DFT results

At the DFT-r2SCAN level, EuInPt [Pnma, #62] shows a maximum magnetic moment on an individual atom of 6.75 μB, a net magnetization of 1.16 T, an unsigned degree of spin polarisation at E_F of 41 % and an energetic preference for ferromagnetism over the lowest-lying alternative ordering of 6 meV per magnetic atom.
According to DFT-r2SCAN, CaPt₄Zn₂ [I4/mmm, #139] has a heat of formation of -0.57 eV/atom.
At the DFT-r2SCAN level, AlO₃Rh [P6₃/mmc, #194] shows a heat of formation of -2.12 eV/atom.
According to DFT-PBEsol, O₅Ta₂ [Pmmn, #59] (uniaxial strain ∥ [001]: -1.5%) has a m_e* of 0.40 m_e.
According to DFT-PBEsol, the (100) facet of Bi₂Ca₂OSr₂ [Imm2, #44] (t_film = 4.8 Å) has a surface energy of 0.60 J m-2.
At the DFT-PBE level, L12 TaIr3 [Pm-3m] shows a calculated band gap of 0.00 eV.
According to DFT-r2SCAN, P substituting for Se in Sb4SeS5 [P21/m] (1 in 4) (remark: doubtful: it includes the strain energy of another functional's geometry) has a substitution energy E_sub of 1.75 eV.
According to DFT-r2SCAN, Sb₂SiTi₅ [I4/mcm, #140] has a current spin polarization (I_maj − I_min)/(I_maj + I_min) of 0.0 %, a minimum plasma frequency over all directions of 1.94 eV, a maximum plasma frequency over all directions of 3.31 eV, a ρ_0λ of 19.8 10⁻¹⁶ Ω m², a ρλ along the best axis of 12.6 10⁻¹⁶ Ω m² and a ρ_0λ along the worst transport axis of 27.9 10⁻¹⁶ Ω m².
At the DFT-PBEsol level, zinc-blende GaP [F4̄3m, #216] ((111) plane strained biaxially by -2%) shows a softest optical mode frequency at q = 0 (negative if unstable) of 366.0 cm-1, an average electronic part of the relative permittivity of 10.46 and a directionally averaged long-wavelength refractive index of 3.234. Experiment gives unstrained GaP (F-43m) a refractive index of 3.45 (300 K). Experiment gives unstrained GaP (cubic, F-43m) an electronic permittivity of 8.8.
According to DFT-r2SCAN, O₂PbPt [Imma, #74] has a heat of formation of -0.91 eV/atom.
At the r2SCAN+rVV10 level, CaNi2P2 [I4/mmm] shows a density of 5.22 g/cm³, a decomposition energy (negative if stable) of -46 meV atom⁻¹, an atomization energy per atom of 4.77 eV/atom and a N(E_F) of 0.40 per eV per atom.
At the DFT-HSE06 level, BrCl₅Y₂ [Pm, #6] shows a calculated min. direct gap of 4.91 eV.